Formula; Symmetry; Method; Result
strontium fluoroberyllate; #70; r2SCAN+rVV10; "unit-cell volume 634.1 Å³; number of atoms in the cell 48; volume per atom 13.21 Å³"
lead diselenide; #58; GGA-PBEsol; "unit-cell volume (Z = 2) 185.4 Å³; volume per atom 30.90 Å³"
HfTi2GeO8; #65; PET-OMAD-S (machine-learned potential); unit-cell volume (Z = 2) 254.4 Å³
Y2Cu3As4; #129; r2SCAN+rVV10; unit-cell volume (Z = 8) 1274 Å³
Au2SiTeS2; #69; r2SCAN+rVV10; "unit-cell volume 1500 Å³; number of formula units Z 8; volume per atom 31.25 Å³"
Ba3Pd4Bi4; Immm; r2SCAN+rVV10; "unit-cell volume 636.2 Å³; number of atoms in the cell 22"
InGaTe3; #14; MACE-MPA-0 (machine-learned potential); "unit-cell volume 695.3 Å³; number of formula units Z 4"
BaCd2P2; P-3m1; DFT-LDA; "unit-cell volume 120.3 Å³; number of formula units Z 1; volume per atom 24.05 Å³"
CsCl-type CaHg; #221; rSCAN; unit-cell volume (Z = 1) 53.88 Å³
LiZnSb; P63mc; PET-OMat-S (machine-learned potential); unit-cell volume (6 atoms) 124.4 Å³
Zr2TiN4; #166; r2SCAN meta-GGA; "unit-cell volume (hexagonal axes) 244.2 Å³; number of formula units Z 3; volume per atom 11.63 Å³"
BaMgCd2O4; #123; GGA-PBEsol; unit-cell volume (Z = 1) 121.9 Å³